{"compound": "BaSrSiO4", "space_group": "P2_1/m, no. 11", "method": "r2SCAN+rVV10", "total spin moment [μB per formula unit]": 0.00}